First-principles data

Formula  Symmetry  Method  Result
Ag$_{2}$SnTe$_{3}$  #36  PET-OMat-S (machine-learned potential)  unit cell volume (Z = 4) 828.5 Å³
Zr$_{4}$TaW$_{2}$Tc$_{3}$C$_{5}$  #123  DFT (r2SCAN)  unit cell volume 201.8 Å³; number of formula units Z 1; volume per atom 13.45 Å³
Ag$_{3}$TiF$_{7}$  #8  DFT-PBEsol  unit cell volume 315.3 Å³; number of formula units Z 2
Ba$_{4}$SbTe$_{2}$F$_{7}$  #160  HSE06+D3  unit cell volume (hexagonal axes) 963.1 Å³; number of formula units Z 3; volume per atom 22.93 Å³
InHgBi$_{2}$P$_{2}$  #6  SOGGA  unit cell volume (Z = 1) 144.8 Å³
TiCuGa2  P4/mmm  DFT (r2SCAN)  unit cell volume 57.00 Å³; number of formula units Z 1
SnNbSe$_{2}$  #194  DFT (r2SCAN)  unit cell volume 189.6 Å³; number of formula units Z 2; volume per atom 23.70 Å³
RuB  P63/mmc  DFT-PBEsol  unit cell volume 39.96 Å³; number of formula units Z 2
NaDyS$_{2}$  #166  r2SCAN+rVV10  unit cell volume (hexagonal axes, 12 atoms) 265.7 Å³; volume per atom 22.14 Å³
NbMoSSe$_{3}$  #156  PBE+D3(BJ)  unit cell volume (Z = 1) 118.4 Å³
K$_{3}$NbSe$_{4}$  #62  r2SCAN+rVV10  unit cell volume (Z = 4) 1020 Å³
Cs$_{2}$Hg$_{2}$S$_{3}$  #12  DFT-PBEsol  unit cell volume (Z = 2) 434.8 Å³
CaMg$_{5}$SbAs$_{3}$  #156  DFT (r2SCAN)  unit cell volume (Z = 1) 234.7 Å³
AgInSnSeS$_{3}$  #46  DFT (r2SCAN)  unit cell volume 656.0 Å³; number of formula units Z 4
Ra$_{3}$Sc$_{2}$O$_{6}$  #7  DFT (r2SCAN)  unit cell volume 409.0 Å³; number of atoms in the cell 22
ordered Hf$_{0.5}$Zr$_{0.5}$Si$_{0.5}$Ge$_{0.5}$O$_{4}$  #8  DFT-PBE  unit cell volume 289.8 Å³; number of atoms in the cell 24